Computed values

* low-temperature chromium(III) iodide: r²SCAN+U+rVV10 d_NN(Cr–I) 2.74 Å
* Ba2GaSn2 in Amm2: r2SCAN d_NN(Ga–Sn) 2.66 Å, d_NN(Ba–Ga) 3.54 Å, d_NN(Ba–Sn) 3.63 Å